compound; space group; method; result
AlSc2N3; C2/m; r2SCAN; "volume of the unit cell (Z = 2) 124.7 Å³; volume per atom 10.39 Å³"
FeB-type YNi; Pnma; vdW-DF2; "unit cell volume 170.6 Å³; number of atoms in the cell 8"
Ca3MgC8; Immm; PET-OMAD-S (machine-learned potential); "conventional cell volume 379.4 Å³; number of atoms in the cell 24"
Ru2NiAl4; R-3m; PBEsol; "cell volume (hexagonal axes, 21 atoms) 296.1 Å³; volume per atom 14.10 Å³"
HgZn3STe3; Amm2; MACE-MPA-0 (machine-learned potential); "unit cell volume 463.8 Å³; number of atoms in the cell 16; volume per atom 28.99 Å³"
B2 PtZr; -; r2SCAN; "cell volume V 37.32 Å³; number of atoms in the cell 2"
WSiC2; P63mc; PBEsol; volume of the unit cell (Z = 2) 92.38 Å³
Cd(OH)2; Pna21; r2SCAN+D4; "volume of the unit cell (Z = 4) 198.8 Å³; volume per atom 9.940 Å³"